* ordered Ge$_{0.3}$Si$_{0.7}$ (#8): hybrid DFT (HSE06) theoretical smallest direct gap 1.530 eV